Simulation summary

Q: What does r2SCAN+U give for Mg3Co2O7 (Cmc21)?
A: The unit cell volume is 439.7 Å³ and the number of atoms in the cell is 48.

Task: estimate the PET-OMAD-S (machine-learned potential) result for Zr₄As₅P₃ (Pm, No. 6).
Answer: unit cell volume 213.6 Å³ and number of formula units Z 1